Computed values

[DFT-PBEsol] orthorhombic chromium monoboride: magnetic moment = 0.00 μB/formula unit
[r2SCAN+rVV10] TlLu₂AuSe₄ (R3̄m): total magnetic moment = 0.00 μB/formula unit
[PBE+U] Gd₃RuRh₄ (Cmcm) (remark: another spin order may be lower): total magnetic moment = 20.41 μB per formula unit
[DFT-r2SCAN] LiBiO₂ (Iba2): net magnetic moment = 0.00 μB/formula unit
[DFT-r2SCAN] CaCu5-type lanthanum pentanickel: M_tot per f.u. = 1.78 μB
[r2SCAN+rVV10] SbTe₂ (C2/m): magnetic moment = 0.00 μB/formula unit
[DFT-r2SCAN] LaAgAu (I4mm): magnetic moment = 0.00 μB per formula unit
[DFT-r2SCAN] HfGe₂ (hafnium digermanide) (Pmmn): magnetic moment = 0.00 μB/formula unit
[MGGAC] alpha-manganese monoselenide (remark: not the ground state): total magnetic moment = 5.0 μB per formula unit
[r2SCAN+rVV10] Sc₂Se₂S (Immm): magnetic moment per formula unit = 0.00 μB
[r2SCAN+D4] C₄O₄N₂SBr₂ (C2/c): magnetic moment per formula unit = 0.00 μB
[DFT-r2SCAN] MoMn₂B₄ (Immm): M_tot per f.u. = 4.25 μB
[DFT-r2SCAN] CaCeBi₂O₆ (Cm): total magnetic moment per formula unit = 0.00 μB
[DFT-r2SCAN] TlFeF6 (Fm-3m): magnetic moment = 0.00 μB/formula unit
[r2SCAN+rVV10] orthorhombic heptachromium tricarbide (remark: in its own antiferromagnetic order): magnetic moment = 0.00 μB/formula unit
[DFT-r2SCAN] CsBeF3 (Cmc21): magnetic moment = 0.00 μB per formula unit
[DFT-PBEsol] lacunar spinel GaV₄Se₈ (F4̄3m): total magnetic moment per formula unit = 5.00 μB
[r2SCAN+U] Ni₂In₂O₇ (Fd3̄m): magnetic moment = 0.00 μB per formula unit
[DFT-r2SCAN] Na₃SbSeS₃ (R3m): net magnetic moment = 0.00 μB/formula unit
[DFT-r2SCAN] Rb₂CaCl₄ (I4/mmm): magnetic moment per formula unit = 0.00 μB
[DFT-r2SCAN] Ba₃SnN (Imma): net moment = 0.1 μB/formula unit
[DFT-PBE] RuFe₂Ni (P4/mmm) (remark: another spin order may be lower): net magnetic moment = 6.72 μB per formula unit
[DFT (LDA)] CrPt (P4/mmm) (remark: not the ground state; doubtful): magnetic moment = 0.19 μB per formula unit
[r2SCAN0] BaMo2O4 (Imma): total magnetic moment = 0.00 μB/formula unit
[vdW-DF-cx] Bi₃Te₂S (P3̄m1): M_tot per f.u. = 0.00 μB
[DFT-r2SCAN] HfTa₄C₄As (P6₃/mmc): total spin moment = 0.00 μB/formula unit
[DFT-r2SCAN] BaPt2 (Fd-3m): total spin moment = 0.00 μB per formula unit
[DFT-r2SCAN] Cr₂Pd₉Zn (P4/mmm): magnetic moment per formula unit = 0.00 μB
[DFT-PBE] Cs₂AgCrCl₆ (P3̄m1) (remark: other calculations of this phase find no net moment): net magnetic moment = 3.0 μB per formula unit
[DFT-r2SCAN] Sr4CoFeN4 (C2/m) (remark: the magnetic order is undecided): net magnetic moment = 0.16 μB/formula unit
[DFT-r2SCAN] GaAlO₂ (R3̄m): net moment = 0.00 μB/formula unit
[DFT-r2SCAN] Ag₂CuAsS₄ (I4̄): net magnetic moment = 0.00 μB per formula unit